Y2SnF8 (C2/m, no. 12) was studied in r2SCAN, where its cell volume equals 286.2 Å³ and its number of atoms in the cell equals 22.
Ga7PAs5Sb (R3m, no. 160) was studied in PET-OMat-S (machine-learned potential), where its cell volume (hexagonal axes) equals 1018 Å³ and its number of atoms in the cell equals 42.
Within PET-OMat-S (machine-learned potential), Li3TaO4 (Pm, no. 6) is found to have a cell volume (8 atoms) of 98.96 Å³.
PbCdF4 (P4/mmm, no. 123) was studied in PBE, where its cell volume (6 atoms) equals 94.31 Å³.
LiGe (P42/mmc, no. 131) was studied in r2SCAN, where its cell volume equals 125.3 Å³ and its number of atoms in the cell equals 8.
ZnSiO3 (Imm2, no. 44) was studied in PBEsol, where its cell volume (Z = 4) equals 175.4 Å³.
Within PET-OMat-S (machine-learned potential), Ti4CrC4 (I4/m, no. 87) is found to have a cell volume (Z = 2) of 196.4 Å³ and a volume per atom of 10.91 Å³.
Ba5Sr3Ca2Zn2 (Imm2, no. 44) was studied in LDA, where its cell volume equals 945.4 Å³ and its number of formula units Z equals 2.
GeSi3O8 (P3m1) was studied in MACE-MPA-0+D3(BJ) (machine-learned potential), where its cell volume equals 217.3 Å³ and its number of formula units Z equals 1.
Bi16Ge2Si10O49 (P1) was studied in HSE06, where its cell volume (Z = 1) equals 1119 Å³.
K2TlAsS3 (Cm, no. 8) was studied in r2SCAN, where its cell volume equals 395.8 Å³ and its number of formula units Z equals 2.
Fr3TcO3 (P21/m, no. 11) was studied in r2SCAN+rVV10, where its cell volume equals 387.5 Å³ and its number of formula units Z equals 2.
Within PBEsol, Rh2Pd (P-3m1, no. 164) is found to have a cell volume (Z = 3) of 124.5 Å³.
Au2GeSe3 (Cm, no. 8) was studied in r2SCAN, where its cell volume (Z = 4) equals 617.8 Å³ and its volume per atom equals 25.74 Å³.
Li2GaAlSe4 (I-4, no. 82) was studied in r2SCAN, where its cell volume equals 372.3 Å³ and its number of formula units Z equals 2.
HfN (P63/mmc, no. 194) was studied in PBEsol, where its cell volume equals 45.33 Å³, its number of formula units Z equals 2 and its volume per atom equals 11.33 Å³.